Simulation summary

Calculations on B1 Cr2 Mn1 in Pnma, #62 with PBE yield a conventional cell volume (Z = 4) of 160.0 Å³ and a volume per atom of 10.00 Å³.
Calculations on Cd1 Sn1 Te2 in R3m, #160 with optB88-vdW yield a conventional cell volume (hexagonal axes, Z = 3) of 458.1 Å³ and a volume per atom of 38.18 Å³.
With r2SCAN, we obtain for CeCu3Al2 in Cmmm a conventional cell volume (12 atoms) of 195.6 Å³ and a volume per atom of 16.30 Å³.
Calculations on Co2SiO4 in Fd-3m with SevenNet-l3i5 (machine-learned potential) yield a conventional cell volume (56 atoms) of 554.3 Å³.
Calculations on Cd1 Ge1 O4 Sn1 Zn1 in Pm, #6 with optB88-vdW yield a conventional cell volume (8 atoms) of 119.7 Å³.
With r2SCAN, we obtain for Au2 Cu1 Ga1 in Fm-3m, #225 a conventional cell volume of 246.2 Å³ and a number of atoms in the cell of 16.
With PBE, we obtain for In1 N4 Sc3 in Pm-3m, #221 a conventional cell volume of 96.20 Å³ and a number of formula units Z of 1.
With MACE-MPA-0 (machine-learned potential), we obtain for Pd1 Ta4 in I4/m, #87 a conventional cell volume of 175.7 Å³ and a number of formula units Z of 2.
With PET-OMAD-S (machine-learned potential), we obtain for Ir2 Mg1 Mo1 in P4/mmm, #123 a conventional cell volume of 58.76 Å³, a number of formula units Z of 1 and a volume per atom of 14.69 Å³.
Calculations on Ag1 Cu3 S8 Si2 Zn2 in C2, #5 with r2SCAN yield a conventional cell volume of 595.7 Å³ and a number of atoms in the cell of 32.
Calculations on Bi1 Fe2 O1 in I4<sub>1</sub>/amd, #141 with r2SCAN yield a conventional cell volume (Z = 4) of 283.7 Å³ and a volume per atom of 17.73 Å³.
Calculations on Ge3 Se1 Sn2 Te4 in Imm2, #44 with PBEsol yield a conventional cell volume of 546.7 Å³ and a number of formula units Z of 2.
With vdW-DF3-opt2, we obtain for La6 P4 Se1 Te1 in C2/m, #12 a conventional cell volume (24 atoms) of 679.4 Å³.
With r2SCAN, we obtain for KCo3O6 in C2/m a conventional cell volume (20 atoms) of 257.2 Å³.
Calculations on Ni4 Sc1 Zn1 in F-43m, #216 with MACE-MPA-0 (machine-learned potential) yield a conventional cell volume of 310.7 Å³, a number of atoms in the cell of 24 and a volume per atom of 12.95 Å³.
Calculations on CaH2 in Fm-3m with PBE yield a conventional cell volume of 161.8 Å³, a number of atoms in the cell of 12 and a volume per atom of 13.48 Å³.